- PdTi3N (space group No. 140): r²SCAN mean atoms-in-molecules (AIM) charge on Ti 1.43 e, mean atoms-in-molecules (AIM) charge on Pd -2.28 e, mean atoms-in-molecules (AIM) charge on N -2.02 e